Calculated properties

MnScGaS4 (space group Pnma, orthorhombic), at 300 K by DFT (r2SCAN) → phonon thermal conductivity (κ_ph) 3.1 W m⁻¹ K⁻¹, k_L (no isotope scattering) 3.1 W m⁻¹ K⁻¹, phonon thermal conductivity for a grain size of 100 nm 2.0 W m⁻¹ K⁻¹, lattice heat diffusivity 1.7 mm²/s, volumetric heat capacity at constant volume 1.82 MJ/(m³ K), specific-heat-weighted anharmonic phonon linewidth in percent of frequency 2.6
C6H6CuN5(011) (space group Pmmn, orthorhombic), top layer 3 H (out of CuH5), then C, N (out of C2NH), C, C2H (out of C2NH), 2 N, N, half a plane of C, CuH2 (out of CuH5) and C by r2SCAN+rVV10 → position of filled surface states above the valence band edge 0.11 eV, direction-averaged surface stress (tensile positive) -0.1 N/m
Ta5Mn (space group P4/mmm), (001) surface, ending in half a plane of Mn over Ta by DFT (r2SCAN) → work function φ 4.01 eV
MgZn3S3Se (space group Cm, monoclinic) by hybrid DFT (HSE06) → computed band gap E_g 3.18 eV
Ti5W3In2 (space group P4/mmm, tetragonal) by DFT (r2SCAN) (remark: the magnetic order is undecided) → maximum local moment m_max 0.14 Bohr magnetons, μ_0M_s 0.02 T, absolute value of the spin polarization at E_F 0.00 %, energy gain of the FM state over the most stable alternative spin configuration 3 meV per magnetic atom
Sc3C2 (space group R-3m, rhombohedral), element: Sc by DFT (r2SCAN) → avg. screening shift (Sc 2p3/2) 0.83 eV
Ti3VCN (space group Imm2, orthorhombic) by DFT (LDA) → density of electronic states g(E) within roughly 0.2 eV on either side of the Fermi level 0.530 states/eV per atom
Sr2CaAu4Al3 (space group P-4m2, tetragonal) by DFT (r2SCAN) → optical absorption per unit volume of a small spherical particle in water between 400 and 700 nm 26 μm²/μm³, optical absorption per unit volume of a small spherical particle in water between 700 and 1350 nm 4.7 μm²/μm³
HfCuSi (space group Pnma, orthorhombic) by Eliashberg theory (on r2SCAN's linear response, with PBEsol's spin-orbit correction) → Sommerfeld constant from r2SCAN with any spin-orbit coupling correction included 3.52 mJ/(mol K²), anisotropic Eliashberg T_c (r2SCAN, with any spin-orbit correction) 0.0 K, total EPC strength 0.28, r2SCAN-based isotropic Migdal–Eliashberg critical temperature corrected for spin-orbit interaction where applicable 0.0 K, λ⟨ω²⟩ (r2SCAN, with any SOC correction) 157 meV², ω_ln 18.5 meV
AlSnF5 (space group Immm, orthorhombic) by DFT (r2SCAN) → hole effective mass along a 1.1 m_e, hole mass along the b-axis 35 m_e, hole effective mass along c 49 m_e
Ba4SnF10 (space group I4/m) by DFT (r2SCAN) → ΔE_f -3.79 eV per atom
SiPN3 (space group P21, monoclinic) by hybrid DFT (HSE06) → computed direct band gap 5.88 eV
ScB3As4 (space group P-4m2, tetragonal) by DFT (PBEsol) → minimum optical phonon frequency ω_min at the Γ point (imaginary modes negative) 64.80 1/cm
LaMg2Ga6 (space group Immm, orthorhombic) by DFT (r2SCAN) → C11 109 GPa, C12 38.0 GPa, C13 36.9 GPa, C22 119 GPa, C23 31.8 GPa, C33 137 GPa
Sr2Ca6Ir (space group Fm-3m, cubic) by r2SCAN, with independent particles → extinction coefficient k of the film at 193 nm 1.07, thin-film refractive index (n) at λ = 193 nm 0.88, film thickness required to reach an optical density of 3 at 193 nm 105 nm
YRu2Zn3 (space group P6/mmm) by DFT (r2SCAN) → volume 16.4 Å^3/atom
Ta2WTe6 (space group C2/m, monoclinic) by r2SCAN+rVV10 → minimum Ta–Te interatomic distance 2.65 angstrom, minimum W–Te interatomic distance 2.80 angstrom
ZrAuZn3 (space group P21/m, monoclinic) by DFT (r2SCAN) → real part of the relative permittivity at 633 nm -1.9, imaginary permittivity ε″ at 633 nm 17
Y3VO6 (space group R-3, rhombohedral), at 600 K by r2SCAN+U → upper cut-off frequency enclosing 50% of the integrated spectral thermal conductivity κ(ω) for 100 nm grains 77 1/cm, upper cut-off frequency enclosing 90% of the integrated spectral thermal conductivity κ(ω) for 100 nm grains 215 1/cm
Hf3Rh2CuGaAl2 (space group Amm2) by DFT (r2SCAN) → C11 206 GPa, C12 132 GPa, C13 129 GPa, C22 261 GPa, C23 100 GPa, C33 261 GPa
CuCd2InS4 (space group I-42m), (001) surface, ending in half a plane of Cd over 2 S, from the bulk band edges by DFT (r2SCAN) → surface ionization energy 4.74 eV
non-crystalline Si0.89Al0.11O1.94 by r2SCAN+rVV10 (remark: a learned potential made the glass) → Cahill-Watson-Pohl minimum thermal conductivity at T = 300 K 1.1 W m⁻¹ K⁻¹, high-temperature amorphous limit of thermal conductivity (Cahill–Pohl) 1.2 W m⁻¹ K⁻¹, longitudinal acoustic (LA) sound velocity v_LA 5.92 km s⁻¹, S-wave velocity 3.60 km s⁻¹
CuB4As3S2 (space group I-4m2), temperature: 300 by DFT (r2SCAN) → κ_L along c at 300 K (r2SCAN-BTE) 10.77 W m⁻¹ K⁻¹
Ni2PtS6 (space group C2/m), at 300 K by r2SCAN+rVV10 → phonon thermal conductivity (κ_ph) 50 W m⁻¹ K⁻¹, k_L (no isotope scattering) 52 W m⁻¹ K⁻¹, phonon thermal conductivity for a grain size of 100 nm 20 W m⁻¹ K⁻¹, lattice heat diffusivity 25 mm²/s, volumetric heat capacity at constant volume 2.00 MJ/(m³ K), specific-heat-weighted anharmonic phonon linewidth in percent of frequency 0.27
MoRu6Ga5 (space group Immm, orthorhombic) by DFT (r2SCAN) → bulk resistivity times mean free path along the axis where the product is largest 32.3 ×10⁻¹⁶ Ω m²
NaAc2TaO6 (space group P21/c) by DFT (r2SCAN) → principal component of the electric field gradient at the tantalum site 4.76 ×10²¹ V/m², electric field gradient asymmetry η at the tantalum nucleus 0.69, Ta NQCC (absolute value) 365 MHz, maximum tantalum nuclear quadrupole resonance (NQR) frequency 74.2 MHz
La3GeP (space group Pmmn) by r2SCAN+rVV10 → net magnetic moment μ 0.14 μB/atom
Rb3AcPu2Te6 (space group C2/m) by r2SCAN+rVV10 → site-resolved magnetic moment (Pu) 4.98 Bohr magnetons
Ti6InC (space group R-3, rhombohedral) by DFT (r2SCAN) → volume 16.4 Å^3/atom
Cu2HgSnS2Te2 (space group C2, monoclinic) by PET-OMat-S (machine-learned potential) → minimum optical phonon frequency ω_min at the Γ point (imaginary modes negative) 38.65 1/cm
Rb3MgPa3S8 (space group R-3m) by r2SCAN+rVV10 → modulus of the Pa atomic spin moment with SO coupling 0.94 Bohr magnetons, net spin magnetisation including spin-orbit coupling 3.80 μB per formula unit
Th3N4 (thorium(IV) nitride) (space group R-3m, rhombohedral) by DFT (r2SCAN) → maximum polar-mode LO frequency ω_LO 627 1/cm